Calculated properties

Crystal	Space group	Method	Result
cubic Fe<sub>4</sub>GaTa	F-43m	r²SCAN	nearest neighbours (Fe–Fe) 2.39 Å; nearest neighbours (Fe–Ga) 2.81 Å; nearest neighbours (Ta–Fe) 2.81 Å
tetragonal As<sub>2</sub>CoSrV	I-4m2	r²SCAN	nearest neighbours (Co–As) 2.44 Å; nearest neighbours (V–As) 2.44 Å; nearest neighbours (Sr–As) 3.30 Å
triclinic AgCa<sub>2</sub>F<sub>8</sub>Zn	P-1	r²SCAN	nearest neighbours (Zn–F) 1.98 Å; nearest neighbours (Ag–F) 2.09 Å; nearest neighbours (Ca–F) 2.31 Å
hexagonal Au<sub>2</sub>Ga<sub>3</sub>Mg<sub>3</sub>Pd	P-62m	r²SCAN	nearest neighbours (Pd–Ga) 2.61 Å; nearest neighbours (Au–Ga) 2.70 Å; nearest neighbours (Mg–Pd) 2.81 Å
orthorhombic CoIrPtTi	Pmmm	r²SCAN	nearest neighbours (Co–Pt) 2.67 Å; nearest neighbours (Ti–Ir) 2.67 Å
orthorhombic Ra<sub>3</sub>SrTe<sub>4</sub>	Cmmm	r2SCAN+rVV10	nearest neighbours (Sr–Te) 3.44 Å; nearest neighbours (Ra–Te) 3.54 Å
monoclinic Li<sub>2</sub>NpSe<sub>4</sub>Sr	P2/m	r²SCAN	nearest neighbours (Np–Se) 2.79 Å; nearest neighbours (Li–Se) 2.82 Å; nearest neighbours (Sr–Se) 3.03 Å
rhombohedral Cl<sub>6</sub>Li<sub>2</sub>TlTm	R-3	r2SCAN+rVV10	nearest neighbours (Li–Cl) 2.52 Å; nearest neighbours (Tm–Cl) 2.59 Å; nearest neighbours (Tl–Cl) 3.18 Å
V2MoRh3	P4/mmm	r²SCAN	nearest neighbours (V–Rh) 2.63 Å; nearest neighbours (Mo–Mo) 2.72 Å
Cu2MnAlTe4	I-42m	r2SCAN+rVV10	nearest neighbours (Cu–Te) 2.56 Å; nearest neighbours (Al–Te) 2.63 Å; nearest neighbours (Mn–Te) 2.68 Å
trigonal Br<sub>3</sub>I<sub>4</sub>Nb<sub>3</sub>Se	P3m1	r2SCAN+rVV10	nearest neighbours (Nb–Se) 2.53 Å; nearest neighbours (Nb–Br) 2.57 Å; nearest neighbours (Nb–I) 2.90 Å
Rb3U2NpO9	P-3m1	r²SCAN	nearest neighbours (Np–O) 2.16 Å; nearest neighbours (U–O) 2.17 Å; nearest neighbours (Rb–O) 3.06 Å
hexagonal CaIr<sub>2</sub>	P6<sub>3</sub>/mmc	r²SCAN	nearest neighbours (Ir–Ir) 2.60 Å; nearest neighbours (Ca–Ir) 3.09 Å
tetragonal NiPd<sub>3</sub>	P4/mmm	r²SCAN	nearest neighbours (Ni–Pd) 2.57 Å; nearest neighbours (Pd–Pd) 2.75 Å
monoclinic AgCuZn	C2/m	r²SCAN	nearest neighbours (Cu–Zn) 2.57 Å; nearest neighbours (Cu–Ag) 2.68 Å
monoclinic Ba<sub>2</sub>S<sub>4</sub>Sn	P2<sub>1</sub>/c	r2SCAN+rVV10	nearest neighbours (Sn–S) 2.37 Å; nearest neighbours (Ba–S) 3.07 Å
monoclinic MnO<sub>4</sub>Pd	C2/m	r2SCAN+U+rVV10	nearest neighbours (Mn–O) 1.91 Å; nearest neighbours (Pd–O) 1.99 Å
tetragonal Mn<sub>3</sub>Pt<sub>12</sub>Ru	P4/mmm	r²SCAN	nearest neighbours (Mn–Pt) 2.75 Å; nearest neighbours (Pt–Pt) 2.76 Å; nearest neighbours (Ru–Pt) 2.77 Å
monoclinic AuBaBiPtSb	P2<sub>1</sub>/m	r2SCAN+rVV10	nearest neighbours (Pt–Sb) 2.61 Å; nearest neighbours (Pt–Bi) 2.80 Å; nearest neighbours (Au–Sb) 2.84 Å; nearest neighbours (Ba–Au) 3.53 Å
monoclinic BaGaH<sub>5</sub>	P2<sub>1</sub>	r²SCAN	nearest neighbours (Ga–H) 1.56 Å; nearest neighbours (Ba–H) 2.67 Å; nearest neighbours (H–H) 2.70 Å
cubic CoGaRh<sub>2</sub>	Fm-3m	r²SCAN	nearest neighbours (Rh–Co) 2.57 Å; nearest neighbours (Rh–Ga) 2.57 Å
tetragonal FeRu<sub>4</sub>V<sub>5</sub>	P4/mmm	r²SCAN	nearest neighbours (V–Fe) 2.53 Å; nearest neighbours (V–Ru) 2.58 Å
monoclinic Mn<sub>2</sub>S<sub>6</sub>Te	C2/m	r2SCAN+rVV10	nearest neighbours (Mn–S) 2.32 Å; nearest neighbours (Te–S) 2.61 Å
Cm2GeMoO8	I-4	r²SCAN	nearest neighbours (Ge–O) 1.78 Å; nearest neighbours (Mo–O) 1.78 Å; nearest neighbours (Cm–O) 2.42 Å